DFT results

At the DFT (PBEsol) level, DyRuB2 (Pnma, no. 62) shows a cell volume V of 193.8 Å³ and a number of atoms in the cell of 16.

According to DFT (r2SCAN), CoIrSi (Pnma, no. 62) has a cell volume V (Z = 4) of 146.4 Å³.

According to SCAN+rVV10, NiAl4Si (P4/mmm, no. 123) has a cell volume V of 96.53 Å³ and a number of atoms in the cell of 6.

According to MACE-MPA-0 (machine-learned potential), CrPtGa (P3m1, no. 156) has a cell volume V (6 atoms) of 87.89 Å³ and a volume per atom of 14.65 Å³.

According to r²SCAN+rVV10, La4GaTe3 (P2/c, no. 13) has a cell volume V of 536.0 Å³, a number of atoms in the cell of 16 and a volume per atom of 33.50 Å³.

According to DFT (r2SCAN), Cr3RuIr4 (Pmma, no. 51) has a cell volume V (16 atoms) of 218.2 Å³.

According to r²SCAN+rVV10+SOC, beta-InSe has a cell volume V of 236.4 Å³, a number of atoms in the cell of 8 and a volume per atom of 29.56 Å³.

At the DFT (r2SCAN) level, LiMnAs (P4/nmm) shows a cell volume V (Z = 2) of 95.94 Å³.

At the DFT (r2SCAN) level, Zr4Mn3Fe2Ni2Ru (Amm2, no. 38) shows a cell volume V (24 atoms) of 374.2 Å³.

According to HISS, Ta2W5 (I4/mmm) has a cell volume V (Z = 2) of 227.7 Å³ and a volume per atom of 16.27 Å³.

According to DFT (r2SCAN), Na2Ga2GeS6 (Fdd2, no. 43) has a cell volume V (Z = 8) of 2098 Å³ and a volume per atom of 23.84 Å³.

According to DFT (PBEsol), Na2Ag4S3 (C2/m) has a cell volume V (Z = 4) of 705.9 Å³ and a volume per atom of 19.61 Å³.

At the r²SCAN+rVV10 level, AuTaO4 (C2/c) shows a cell volume V (24 atoms) of 308.9 Å³.

According to DFT (r2SCAN), ZrNi4Zn (F-43m, no. 216) has a cell volume V of 302.4 Å³ and a number of formula units Z of 4.

According to r²SCAN+U+rVV10, NaMnBr2Cl (Cmcm, no. 63) has a cell volume V of 479.4 Å³ and a number of atoms in the cell of 20.

At the PET-MAD-S 1.6 (machine-learned potential) level, Mo2AlC MAX phase shows a cell volume V of 107.3 Å³ and a number of formula units Z of 2.